DFT results

HSE06 predicts that TlPb2InBr6 (space group R3) has a theoretical E$_{g}$^dir of 3.49 eV, a bandgap calculated with spin–orbit coupling (SOC) of 2.27 eV and a theoretical smallest direct gap including spin–orbit coupling (SOC) of 2.47 eV.
r²SCAN+rVV10 gives Rb5K4Pt2C4I5 (space group C2/m) a theoretical E$_{g}$^dir of 1.15 eV.
HSE06 predicts that TbBiSe$_{3}$ (space group R3m, rhombohedral) (remark: 4f levels left out) has a theoretical E$_{g}$^dir of 1.71 eV.
HSE06 predicts that C$_{2}$H$_{2}$BNF$_{4}$ (space group P2$_{1}$, monoclinic) has a theoretical E$_{g}$^dir of 7.97 eV and a bandgap calculated with spin–orbit coupling (SOC) of 7.92 eV.
r²SCAN+rVV10 gives Sb$_{2}$C$_{4}$O$_{5}$F$_{12}$ (space group C2/c, monoclinic) a theoretical E$_{g}$^dir of 4.96 eV and a bandgap calculated with spin–orbit coupling (SOC) of 4.93 eV.
r²SCAN+rVV10 gives Rb$_{2}$MnTe$_{2}$ (space group Ibam, orthorhombic) a theoretical E$_{g}$^dir of 2.75 eV and a bandgap calculated with spin–orbit coupling (SOC) of 2.49 eV.
HSE06 predicts that karrooite (magnesium dititanate) (space group Cmcm, orthorhombic) has a theoretical E$_{g}$^dir of 4.58 eV, a crystal density of 3.68 g/cm3 and an energy relative to competing phases of -9 meV per atom. As measured, it has a band gap of 3.6 eV (298 K) and a density of 3.58 g/cm³.
HSE06 gives C6H2Cl3OTl (space group C2/c) a theoretical E$_{g}$^dir of 3.40 eV, a bandgap calculated with spin–orbit coupling (SOC) of 3.16 eV and a theoretical smallest direct gap including spin–orbit coupling (SOC) of 3.20 eV.
HSE06 predicts that Zn$_{2}$As$_{2}$O$_{7}$ (zinc pyroarsenate) (space group C2/c, monoclinic) has a theoretical E$_{g}$^dir of 4.17 eV and a bandgap calculated with spin–orbit coupling (SOC) of 4.17 eV.
r2SCAN gives Ba$_{2}$YFe$_{3}$O$_{8}$ (space group P4/mmm, tetragonal) a theoretical E$_{g}$^dir of 0.82 eV.
HSE06 predicts that BiFe$_{2}$PaO$_{8}$ (space group I$\bar{4}$m2, tetragonal) has a theoretical E$_{g}$^dir of 0.96 eV.
HSE06 predicts that C$_{8}$H$_{12}$N$_{6}$NiO$_{2}$S$_{2}$ (space group P2$_{1}$/c, monoclinic) has a theoretical E$_{g}$^dir of 5.31 eV.
GW (G0W0@r²SCAN) gives SrAu$_{2}$GeS$_{4}$ (space group I222, orthorhombic) a theoretical E$_{g}$^dir of 2.28 eV, a renormalisation factor Z at the valence-band maximum of 0.78, a CBM quasiparticle weight Z of 0.81, a bandgap calculated with spin–orbit coupling (SOC) of 1.84 eV and a theoretical smallest direct gap including spin–orbit coupling (SOC) of 2.23 eV.
r2SCAN gives Mg2NCl (space group R-3m) a theoretical E$_{g}$^dir of 3.12 eV.
r²SCAN+U predicts that CrF$_{3}$ (chromium(III) fluoride) (space group Pnma, orthorhombic) has a theoretical E$_{g}$^dir of 3.45 eV.
r²SCANh gives ZnI3 (space group C2) a theoretical E$_{g}$^dir of 2.87 eV, a bandgap calculated with spin–orbit coupling (SOC) of 2.60 eV, a crystal density of 4.34 g/cm3 and an energy relative to competing phases of 6 meV per atom.
HSE06 predicts that LiLa2MoO6 (space group P21/c) has a theoretical E$_{g}$^dir of 1.64 eV, a crystal density of 6.29 g/cm3 and an energy relative to competing phases of 28 meV per atom.
HSE06 predicts that CaCl$_{2}$·6H$_{2}$O (space group P321, trigonal) has a theoretical E$_{g}$^dir of 6.45 eV and a bandgap calculated with spin–orbit coupling (SOC) of 6.45 eV.
HSE06 gives CaAlTaO5 (space group P21/c) a theoretical E$_{g}$^dir of 5.65 eV.
HSE06 predicts that Cs$_{4}$IrO$_{4}$ (space group C2/m, monoclinic) has a theoretical E$_{g}$^dir of 2.28 eV.
r2SCAN predicts that BaSnRuO5 (space group Pbam) has a theoretical E$_{g}$^dir of 1.53 eV.
GW (G0W0@r²SCAN) predicts that Zn$_{2}$In$_{2}$S$_{5}$ (space group R3m, rhombohedral) has a theoretical E$_{g}$^dir of 1.10 eV, a renormalisation factor Z at the valence-band maximum of 0.74, a CBM quasiparticle weight Z of 0.78, a bandgap calculated with spin–orbit coupling (SOC) of 1.09 eV and a theoretical smallest direct gap including spin–orbit coupling (SOC) of 1.09 eV. Measurements on Zn2In2S5 (R3m) find a band gap of 2.65 eV (IIIa, 77 K, direct, E perpendicular to c, reflection) and a band gap of 2.62 eV (IIIa, 300 K, direct, E perpendicular to c, reflection).
r2SCAN gives Y$_{2}$MgSnO$_{6}$ (space group P2$_{1}$/c, monoclinic) a theoretical E$_{g}$^dir of 4.97 eV.
r2SCAN gives BaGd2PdO5 (space group P4/mbm) a theoretical E$_{g}$^dir of 2.64 eV.